Compound, Symmetry, Theory, Mean electron mass [electron masses]
Mg2Cd4Se5Te, P3m1, HSE06, 0.15